First-principles data

r2SCAN+rVV10 predicts that V2CS2 [No. 166] has a plasma energy of 3.22 eV, a r.m.s. Fermi speed of 4.20 ×10⁵ m/s, a ρλ of 20.4 ×10⁻¹⁶ Ω m², a lowest plasma frequency ω_p of 1.32 eV, a max. plasma freq. of 3.83 eV and a product of resistivity and electron mean free path along the most favourable axis of 14.4 ×10⁻¹⁶ Ω m².